According to r2SCAN + spin-orbit coupling, positive charge carriers (holes) in perovskite NaMgH3 has a highest power factor over relaxation time (300 K) of 13 ×10¹⁰ W/(m K² s), a highest power factor over relaxation time (600 K) of 38 ×10¹⁰ W/(m K² s) and a highest power factor over relaxation time (900 K) of 58 ×10¹⁰ W/(m K² s).
According to r²SCAN, Sr2Ru3O8(110) in C2/m, No. 12 has a surface energy of 1.01 J/m².
According to r²SCAN, Y6CrGe2S14 in P1, No. 1 has an electron density of states mass of 7.4 m_e, an effective density of conduction states at 300 K of 5e+20 per cm³, a distance to the next conduction band of its spin of 0.01 eV, a hole mass of 20 m_e, a hole density of states mass of 7.0 m_e and an effective density of valence states at 300 K of 4.6e+20 per cm³.
At the r²SCAN level, Ag7TeSe3 in Cm, No. 8 shows a computed band gap with spin-orbit coupling of 0.00 eV.
At the r2SCAN shifted to the HSE06 gap level, Ag4CdGe2S7 in Cc shows a refractive index at 589 nm (along b) of 2.75, a refractive index at 589 nm (at 36° from a) of 2.78 and a refractive index at 589 nm (at 39° from c) of 2.88.
According to r²SCAN, Y6In2N in Fm-3m has a plasma frequency of 2.45 eV, a rms Fermi velocity of 2.64 ×10⁵ m/s, a resistivity times mean free path of 23.8 ×10⁻¹⁶ Ω m² and a spin polarisation of current of 2 %.
According to r²SCAN, CaGa2P2 in R-3m, No. 166 has a mean Bader basin volume (Ca) of 13.5 Å³, a mean Bader basin volume (Ga) of 17.4 Å³ and a mean Bader basin volume (P) of 28.3 Å³.
According to derived from HSE06, and from the study of a defect (r2SCAN, against HSE06's band edges, with one trapped carrier's self-interaction removed), Ca incorporated on the La sublattice in La2MgO4 in Cmce, No. 64 has a distance of the dopant's acceptor level from the nearer band edge of 0.88 eV.
At the PBEsol level, Na2TlPSe4 in I-42m, No. 121 (remark: doubtful: the cell is unstable against strain in DFT) shows an elastic constant C11 of 43.48 GPa, an elastic constant C12 of 17.38 GPa, an elastic constant C13 of 13.79 GPa, an elastic constant C33 of 27.85 GPa and an elastic constant C44 of 0.83 GPa.
At the r²SCAN level, CaZn2Bi2(10-11) in P-3m1, No. 164 (t_film = 7.0 Å) shows a surface ionization energy of 4.33 eV.
At the r2SCAN+rVV10 level, MoC(11-20) with a NbTe2(20-1) overlayer, lattice match 4 shows a work of separation of 1.34 J/m², a shortest distance across of 2.70 Å and a contact potential of 0.576 eV.
According to r2SCAN and HSE06, AgRu(SO4)2 in C2/m, No. 12 has a strongest infrared line of 883 cm-1, a strongest infrared line's intensity of 3833 km/mol, a total infrared intensity of 9957 km/mol and a highest polar longitudinal frequency of 1282 cm-1.
At the r2SCAN+U level, Zr11VO24 in P1, No. 1 shows an elastic constant (C45) of 4.9 GPa, an elastic constant (C46) of 2.0 GPa and an elastic constant (C56) of -12.4 GPa.
According to r²SCAN, AlThSbO6 in P312 has a volume of 12.6 Å³ per atom.
At the r2SCAN + spin-orbit coupling level, positive charge carriers (holes) in LiHF2 in R-3m, No. 166 (remark: The holes are so heavy that they may hop rather than move in bands, which the calculation assumes) shows a highest power factor over relaxation time (300 K) of 29 ×10¹⁰ W/(m K² s), a highest power factor over relaxation time (600 K) of 55 ×10¹⁰ W/(m K² s) and a highest power factor over relaxation time (900 K) of 66 ×10¹⁰ W/(m K² s).
At the PET-OMat-S (machine-learned potential) level, Ba2MgBi2 in Cmc21, No. 36 (-1.6% [010] uniaxial strain) shows an energy relative to the unstrained cell of 0.982 meV/atom and a uniaxial stress, positive in tension of -0.477 GPa.